{"formula": "ErZn12", "sg": "I4/mmm", "xc": "r2SCAN meta-GGA", "mass per unit volume [g/cm^3]": 8.12, "decomposition energy ΔEd (compound minus competing phases) [meV atom⁻¹]": -6, "density of states at the Fermi level [per eV per atom]": 0.18}
{"formula": "Mg2Hg5S7", "sg": "R3m", "case": "shear strain of +4.5% between the [0001] and [1-100] directions", "xc": "r2SCAN meta-GGA", "lowest zone-center optical phonon frequency (negative if imaginary) [1/cm]": 14.93}